First-principles data

Compound, Symmetry, Functional, Remark, Result, experiment
amorphous Al0.54Si0.46OxNy (N/(N+O) = 0.14), -, r2SCAN+rVV10, a learned potential made the glass, density ρ 2.769 g/cm^3; E-modulus 116.512 GPa; average coordination number of the cations 4.174; mean bond distance 1.741 Å; energy of formation from the elements -2.754 eV/atom, -
Mn4Co2GaSi, P-4m2, DFT (PBEsol), doubtful, density ρ 8.228 g/cm^3; average nearest-neighbor distance 2.411 Å; lattice parameter a 3.950 Å; cell length c 5.631 Å; Ga-site bond length averaged over the 8 nearest neighbours 2.453 Å, -
RuNb2O7, C2221, r2SCAN+rVV10, -, density ρ 5.79 g/cm^3; energy relative to competing phases 53 meV atom⁻¹; atomization energy per atom 6.39 eV/atom, -
amorphous Ge20Si13Te67, -, r2SCAN+rVV10, a learned potential made the glass, density ρ 4.958 g/cm^3; E-modulus 18.836 GPa; ⟨CN⟩ 2.667; mean bond distance 2.620 Å; energy of formation from the elements 0.043 eV/atom, -
β-Li2TiO3, C2/c, DFT (r2SCAN), -, density ρ 3.46 g/cm^3; energy relative to competing phases -56 meV atom⁻¹; atomization energy per atom 5.60 eV/atom, density 3.42 g/cm³
Mn2Fe2Ni3, Imm2, DFT (PBEsol), doubtful, density ρ 9.132 g/cm^3; average nearest-neighbor distance 2.395 Å; lattice parameter a 2.430 Å; unit cell dimension b 3.485 Å; cell length c 17.07 Å; Ni-site bond length averaged over the 14 nearest neighbours 2.598 Å, -
NaSbSe2, R-3m, r2SCAN+rVV10, -, density ρ 4.95 g/cm^3; atomization energy per atom 3.06 eV/atom, "NaSbSe2 (β, NaCl type, high-temperature modification, Fm-3m): density 4.73 g/cm³ (X-ray density)"
RhAuSn3, P3m1, DFT (r2SCAN), -, density ρ 9.66 g/cm^3; atomization energy per atom 3.86 eV/atom; electronic DOS g(EF) 0.476 per eV per atom, -
PbO, P63mc, r2SCAN+rVV10, -, density ρ 9.610 g/cm^3; average nearest-neighbor distance 2.318 Å; lattice parameter a 3.820 Å; cell length c 12.21 Å; O-site bond length averaged over the 3 nearest neighbours 2.318 Å, "PbO (litharge (tetragonal), P4/nmm): density 9.3 g/cm³"
Mg5Tl2In12Si5As4P20, I-4, DFT (r2SCAN), -, density ρ 4.25 g/cm^3; energy relative to competing phases 29 meV atom⁻¹; atomization energy per atom 3.39 eV/atom, -
D022 NbAl3, I4/mmm, r2SCAN+rVV10, -, density ρ 4.60 g/cm^3; energy relative to competing phases -79 meV atom⁻¹; atomization energy per atom 4.98 eV/atom; electronic DOS g(EF) 0.13 per eV per atom, "NbAl3 (DO22, I4/mmm): density 4.5 g/cm³ (approximate)"
amorphous B16Co77Hf7, -, DFT (r2SCAN), a learned potential made the glass, density ρ 9.307 g/cm^3; ⟨CN⟩ 12.195; mean bond distance 2.471 Å; energy of formation from the elements -0.023 eV/atom, -
amorphous In10Ge5S85, -, r2SCAN+rVV10, a learned potential made the glass, density ρ 2.662 g/cm^3; E-modulus 15.320 GPa; ⟨CN⟩ 2.433; mean bond distance 2.255 Å; energy of formation from the elements -0.123 eV/atom, -
ScIrSi, Pnma, DFT (r2SCAN), -, density ρ 9.23 g/cm^3; energy relative to competing phases -116 meV atom⁻¹; atomization energy per atom 6.50 eV/atom; electronic DOS g(EF) 0.26 per eV per atom, -
Na2PbO2, P-1, r2SCAN+rVV10, -, density ρ 5.78 g/cm^3; energy relative to competing phases 27 meV atom⁻¹; atomization energy per atom 3.65 eV/atom, -
Sc3Co2Si3, Cmcm, DFT (r2SCAN), -, density ρ 4.49 g/cm^3; energy relative to competing phases 5 meV atom⁻¹; atomization energy per atom 5.25 eV/atom; electronic DOS g(EF) 0.40 per eV per atom, -
CrSi3, P21/m, DFT (r2SCAN), -, density ρ 4.11 g/cm^3; atomization energy per atom 4.43 eV/atom; electronic DOS g(EF) 0.04 per eV per atom, -
amorphous Si0.62Al0.38OxNy (N/(N+O) = 0.27), -, r2SCAN+rVV10, a learned potential made the glass, density ρ 2.851 g/cm^3; E-modulus 142.082 GPa; average coordination number of the cations 4.168; mean bond distance 1.739 Å; energy of formation from the elements -2.458 eV/atom, -
pyrite-type PdAs2, -, r2SCAN+rVV10, -, density ρ 7.86 g/cm^3; energy relative to competing phases -111 meV atom⁻¹; atomization energy per atom 3.88 eV/atom; electronic DOS g(EF) 0.14 per eV per atom, "density 7.93 g/cm³ (pyrite, single crystal, calculated from the measured unit cell)"
Sr2IrPt3Sn4, P-4m2, DFT (r2SCAN), elastically unstable, density ρ 10.4 g/cm^3, -
FeAsTe, P21/c, DFT (r2SCAN), -, density ρ 7.98 g/cm^3; energy relative to competing phases -4 meV atom⁻¹; atomization energy per atom 3.38 eV/atom, "density 7.98 g/cm³ (arsenopyrite type, 298 K, X-ray density)"
amorphous Ge17Sb31Te52, -, r2SCAN+rVV10, a learned potential made the glass, density ρ 5.787 g/cm^3; E-modulus 24.003 GPa; ⟨CN⟩ 2.805; mean bond distance 2.838 Å; energy of formation from the elements 0.031 eV/atom, -
Ti2TaRe2Au2, I4/mmm, DFT (r2SCAN), -, density ρ 15.41 g/cm^3; atomization energy per atom 6.12 eV/atom; electronic DOS g(EF) 0.26 per eV per atom, -
alpha-NaMnO2, C2/m, r2SCAN+U, -, density ρ 4.23 g/cm^3; energy relative to competing phases -62 meV atom⁻¹, "NaMnO2 (β, Pmmn): density 4.2 g/cm³"
YPSe3, Pc, r2SCAN+rVV10, -, density ρ 4.73 g/cm^3; energy relative to competing phases 47 meV atom⁻¹; atomization energy per atom 4.31 eV/atom, -
amorphous Ge21S33Se46, -, r2SCAN+rVV10, a learned potential made the glass, density ρ 3.436 g/cm^3; E-modulus 11.334 GPa; ⟨CN⟩ 2.420; mean bond distance 2.295 Å; energy of formation from the elements -0.122 eV/atom, -
amorphous Hf0.58La0.42O1.79, -, r2SCAN+rVV10, a learned potential made the glass, density ρ 8.027 g/cm^3; E-modulus 108.536 GPa; average coordination number of the cations 6.628; mean bond distance 2.285 Å; energy of formation from the elements -3.764 eV/atom, -
amorphous Zr63Hf20La17 oxide, -, r2SCAN+rVV10, a learned potential made the glass, density ρ 6.396 g/cm^3; E-modulus 129 GPa; average coordination number of the cations 6.58; mean bond distance 2.200 Å; energy of formation from the elements -3.71 eV/atom, -
GdCo3Ga2, P6/mmm, DFT (r2SCAN), -, density ρ 8.76 g/cm^3, -
amorphous Ge28As21Se51, -, r2SCAN+rVV10, a learned potential made the glass, density ρ 4.47 g/cm^3, -
Zr3Be3Si2B, Cmcm, DFT (r2SCAN), -, density ρ 4.98 g/cm^3; energy relative to competing phases 21 meV atom⁻¹; atomization energy per atom 5.62 eV/atom; electronic DOS g(EF) 0.25 per eV per atom, -
Sr4Sn5Ge2, P2/m, DFT (r2SCAN), -, density ρ 5.40 g/cm^3, -